Q: What does r2SCAN meta-GGA give for Y5In (Cmmm) (remark: metallic, and in good metals electrons carry most of the heat)?
A: The K/μ is 1.71, the longitudinal wave velocity is 3.98 km s⁻¹, the transverse speed of sound is 2.28 km s⁻¹, the mean sound speed is 2.54 km s⁻¹, the Debye temperature is 242 K and the lower limit of lattice thermal conductivity is 0.49 W/m-K.